Calculated properties

According to DFT-r2SCAN, chrome carbide (Cr$_{3}$C$_{2}$) in Cmcm, #63 (+2.4% uniaxial strain along [010]) has a maximum distance from Cr to its first-shell neighbors of 2.140 angstrom and an average strain perpendicular to the loading direction of -0.642 %.